First-principles data

AgBeCl4 (space group I-4)
functional: r2SCAN+rVV10
hole effective mass in the ab plane: 6.3 m0
hole effective mass along the c axis: 9.1 m0

BaTe4Y2 (space group Cmcm)
functional: r2SCAN+rVV10
hole effective mass along the c axis: 0.41 m0
effective hole mass parallel to b: 1.0 m0
a-axis hole mass m_h,a: 1.1 m0